| Formula | Space group | Method | Remark | Result |
|---|---|---|---|---|
| AsBi3Ca8O2 | Amm2, orthorhombic | DFT (PBEsol) | - | volume of the conventional unit cell (28 atoms) 702.0 Å³ |
| AgY2Zn16 | R3m, rhombohedral | r2SCAN meta-GGA | - | cell volume (hexagonal axes) 890.3 Å³; number of atoms in the cell 57; volume per atom 15.62 Å³ |
| Ag4InY | F-43m, cubic | DFT-LDA | - | cell volume V (24 atoms) 449.6 Å³; volume per atom 18.73 Å³ |
| C2Cr3Hf2Ti | P3m1, trigonal | DFT (PBEsol) | - | unit cell volume 103.6 Å³; number of atoms in the cell 8; volume per atom 12.95 Å³ |
| ordered W0.5Mo0.5O3 | Amm2, orthorhombic | PET-OMat-S (machine-learned potential) | - | volume of the conventional unit cell 229.8 Å³; number of atoms in the cell 16 |
| Li8O6Ti | P63cm, hexagonal | DFT-LDA | - | unit cell volume 268.8 Å³; number of atoms in the cell 30; volume per atom 8.961 Å³ |
| Mn2CoAl2B2 | Cmmm | r2SCAN meta-GGA | - | conventional cell volume 134.6 Å³; number of atoms in the cell 14 |
| Ni4P7 | R3, rhombohedral | r2SCAN meta-GGA | - | conventional cell volume (hexagonal axes, 33 atoms) 473.9 Å³ |
| Pd3Ni | C2/c | MACE-MPA-0 (machine-learned potential) | - | unit cell volume 230.6 Å³; number of atoms in the cell 16 |
| Ag3Zn4F12 | Im-3 | r2SCAN+rVV10 | - | cell volume V 482.6 Å³; number of formula units Z 2; volume per atom 12.70 Å³ |
| AlAuZr | P63/mmc, hexagonal | HSEsol | - | unit cell volume (6 atoms) 107.9 Å³; volume per atom 17.99 Å³ |
| BCo3Ta5 | P63/mcm, hexagonal | DFT (PBE) | - | volume of the unit cell 256.7 Å³; number of formula units Z 2 |
| Ga2NSb | P3m1, trigonal | DFT (PBEsol) | - | volume of the conventional unit cell 74.33 Å³; number of atoms in the cell 4 |
| ordered CdSe0.75S0.25 | P-43m, cubic | PET-OMAD-S+D3(BJ) (machine-learned potential) | - | unit cell volume 211.3 Å³; number of atoms in the cell 8; volume per atom 26.41 Å³ |
| body-centered cubic Ti | - | DFT-LDA | - | cell volume V 31.62 Å³; number of atoms in the cell 2; volume per atom 15.81 Å³ |
| CuNi | P-6m2, hexagonal | DFT-LDA | - | cell volume 20.88 Å³; number of formula units Z 1 |
| ordered SrHf0.5Ti0.5O3 | Pmm2, orthorhombic | MACE-MPA-0 (machine-learned potential) | - | volume of the conventional unit cell (10 atoms) 134.0 Å³ |
| As2In4NP | Pm, monoclinic | DFT (PBE) | - | unit cell volume 199.2 Å³; number of atoms in the cell 8 |
| ordered K0.5Rb2.5CuBr2 | C2/m, monoclinic | DFT (PBEsol) | - | volume of the conventional unit cell 953.3 Å³; number of atoms in the cell 24 |
| TlInS2 | I222 | PET-OMat-S (machine-learned potential) | - | unit cell volume 432.1 Å³; number of formula units Z 4; volume per atom 27.00 Å³ |
| InAlN2 | R-3m | PET-OMAD-S+D3(BJ) (machine-learned potential) | - | unit cell volume (hexagonal axes) 121.7 Å³; number of formula units Z 3; volume per atom 10.15 Å³ |
| half-Heusler BiNiSc | - | SevenNet-0 (machine-learned potential) | - | volume of the unit cell 244.4 Å³; number of formula units Z 4 |
| AlCu3Ti2 | Cmmm, orthorhombic | EAM (force field) | doubtful: it relaxed to a cell whose proportions differ from the given one's by over 8% | volume of the conventional unit cell 176.0 Å³; number of atoms in the cell 12; volume per atom 14.67 Å³ |
| alpha-CV2 | - | r2SCAN+rVV10 | - | volume of the unit cell 128.8 Å³; number of atoms in the cell 12; volume per atom 10.73 Å³ |
| ScZr4Sn | Cmmm | DFT (PBEsol) | - | cell volume V 263.4 Å³; number of formula units Z 2 |
| Ga2O6Sr3 | P21, monoclinic | HSE06+D3 | - | volume of the conventional unit cell (22 atoms) 378.8 Å³ |
| Rh3RuSr8 | Pm-3m, cubic | DFT (PBEsol) | - | unit-cell volume (12 atoms) 369.9 Å³; volume per atom 30.83 Å³ |
| ScOs2B3 | Cmcm | r2SCAN meta-GGA | - | volume of the unit cell (24 atoms) 256.3 Å³ |
| C3Fe17Y2 | R-3m, rhombohedral | DFT (PBEsol) | - | cell volume V (hexagonal axes, 66 atoms) 762.2 Å³ |
| AuI4In | C2/m, monoclinic | MACE-MPA-0+D3(BJ) (machine-learned potential) | - | volume of the unit cell (12 atoms) 413.9 Å³; volume per atom 34.49 Å³ |
| N2W | P6422, hexagonal | r2SCAN meta-GGA | - | unit-cell volume (Z = 3) 186.7 Å³ |
| L10 CuAu | P4/mmm | r2SCAN meta-GGA | - | conventional cell volume (2 atoms) 29.18 Å³ |